hexagonal Ba1 In2 Mg3 (space group P6/mmm) was studied in r²SCAN, where its unit cell volume (Z = 1) equals 172.3 Å³.